First-principles data

With r2SCAN+U, we obtain for monoclinic GaCu$_{3}$Na$_{4}$O$_{8}$ (No. 12) a conventional cell volume (32 atoms) of 348.5 Å³.

With LDA, we obtain for tetragonal Hf$_{2}$PbBaO$_{6}$ (No. 107) a volume of the conventional unit cell (Z = 2) of 278.3 Å³.

Calculations on cubic ordered InAs$_{0.25}$P$_{0.75}$ (No. 215) with r2SCAN+rVV10 yield a unit cell volume (8 atoms) of 209.0 Å³.

Calculations on monoclinic Au$_{4}$CaSrAs$_{4}$ (No. 12) with PBE yield a cell volume of 451.7 Å³ and a number of formula units Z of 2.

With LAK, we obtain for marcasite-type osmium diphosphide (No. 58) a unit cell volume (6 atoms) of 90.03 Å³ and a volume per atom of 15.00 Å³.

Calculations on Ir3Sn7 (Im-3m) with r2SCAN yield a volume of the conventional unit cell of 838.0 Å³, a number of formula units Z of 4 and a volume per atom of 20.95 Å³.

With PBEsol, we obtain for MgCd2S3 (Immm) a volume of the conventional unit cell of 228.6 Å³ and a number of atoms in the cell of 12.

With r2SCAN, we obtain for trigonal AlGa$_{2}$As$_{3}$ (No. 156) a cell volume V (6 atoms) of 136.9 Å³.

Calculations on monoclinic WMg$_{2}$N$_{3}$ (No. 15) with r2SCAN yield a volume of the conventional unit cell (24 atoms) of 283.0 Å³.

With r2SCAN, we obtain for trigonal Sc$_{2}$Zn$_{2}$Cu$_{4}$S$_{7}$ (No. 156) a volume of the conventional unit cell (15 atoms) of 265.7 Å³ and a volume per atom of 17.71 Å³.

Calculations on Hg4SSeTe2 (P-42m, No. 111) with r2SCAN yield a unit cell volume of 252.2 Å³ and a number of formula units Z of 1.

Calculations on rhombohedral PbSi$_{7}$ (No. 160) with GFN1-xTB (tight binding) yield a volume of the conventional unit cell (hexagonal axes) of 579.1 Å³ and a number of atoms in the cell of 24.